Calculated properties

Calculations on holes in HfAuIn [F-43m] with HSE06 + spin-orbit coupling yield a thermoelectric power (TEP) at room temperature with doping of 1e+18 per cubic centimetre of 571 μV K⁻¹, a thermoelectric power (TEP) at room temperature with doping of 1e+19 per cubic centimetre of 373 μV K⁻¹, a thermoelectric power (TEP) at room temperature with doping of 1e+20 per cubic centimetre of 183 μV K⁻¹ and a thermoelectric power (TEP) at room temperature with doping of 1e+21 per cubic centimetre of 49 μV K⁻¹.